DFT results

We ran r2SCAN on monoclinic SrMgP3O2N5 (P21/c, No. 14) (calculated at 600 K) and found that its lattice thermal conductivity along the a axis within a single 100 nm grain is 2.2 W m⁻¹ K⁻¹, its intragrain lattice thermal conductivity along b for a grain size of 100 nm is 2.0 W m⁻¹ K⁻¹ and its single-grain lattice thermal conductivity κl (c axis, 100 nm grain) is 1.8 W m⁻¹ K⁻¹.

We ran r2SCAN on orthorhombic AcTiAsO2 (Cmcm, No. 63) (calculated at 300 K) (remark: metallic, and in good metals electrons carry most of the heat; the lattice part leaves out scattering by electrons, so may be too high) and found that its lattice thermal conductivity along the a axis within a single 100 nm grain is 3.1 W m⁻¹ K⁻¹, its intragrain lattice thermal conductivity along b for a grain size of 100 nm is 2.3 W m⁻¹ K⁻¹ and its single-grain lattice thermal conductivity κl (c axis, 100 nm grain) is 2.9 W m⁻¹ K⁻¹.

We ran r2SCAN on trigonal YSiBO5 (P31, No. 144) (calculated at 600 K) and found that its lattice thermal conductivity along the a axis within a single 100 nm grain is 1.8 W m⁻¹ K⁻¹, its intragrain lattice thermal conductivity along b for a grain size of 100 nm is 1.8 W m⁻¹ K⁻¹ and its single-grain lattice thermal conductivity κl (c axis, 100 nm grain) is 3.0 W m⁻¹ K⁻¹.

When orthorhombic La2HfO5 (Pnma, No. 62) (calculated at 300 K) is calculated with r2SCAN, the lattice thermal conductivity along the a axis within a single 100 nm grain is 2.3 W m⁻¹ K⁻¹, the intragrain lattice thermal conductivity along b for a grain size of 100 nm is 5.5 W m⁻¹ K⁻¹ and the single-grain lattice thermal conductivity κl (c axis, 100 nm grain) is 1.9 W m⁻¹ K⁻¹.

When tetragonal CuMnTe4O10 (P42/nbc, No. 133) (calculated at 300 K) is calculated with r2SCAN+U, the lattice thermal conductivity along the a axis within a single 100 nm grain is 0.98 W m⁻¹ K⁻¹, the intragrain lattice thermal conductivity along b for a grain size of 100 nm is 0.98 W m⁻¹ K⁻¹ and the single-grain lattice thermal conductivity κl (c axis, 100 nm grain) is 2.0 W m⁻¹ K⁻¹.

We ran r2SCAN on monoclinic TlSmW2O8 (C2/c, No. 15) (calculated at 600 K) and found that its lattice thermal conductivity along the a axis within a single 100 nm grain is 1.2 W m⁻¹ K⁻¹, its intragrain lattice thermal conductivity along b for a grain size of 100 nm is 0.85 W m⁻¹ K⁻¹ and its single-grain lattice thermal conductivity κl (c axis, 100 nm grain) is 1.5 W m⁻¹ K⁻¹.

When tetragonal Mg14CdZnO16 (P4/mmm, No. 123) (calculated at 300 K) is calculated with r2SCAN, the lattice thermal conductivity along the a axis within a single 100 nm grain is 6.9 W m⁻¹ K⁻¹, the intragrain lattice thermal conductivity along b for a grain size of 100 nm is 6.9 W m⁻¹ K⁻¹ and the single-grain lattice thermal conductivity κl (c axis, 100 nm grain) is 8.7 W m⁻¹ K⁻¹.

When Cu2AlBS4 (I-4) (at 600 K) is calculated with r2SCAN, the lattice thermal conductivity along the a axis within a single 100 nm grain is 1.8 W m⁻¹ K⁻¹, the intragrain lattice thermal conductivity along b for a grain size of 100 nm is 1.8 W m⁻¹ K⁻¹ and the single-grain lattice thermal conductivity κl (c axis, 100 nm grain) is 1.9 W m⁻¹ K⁻¹.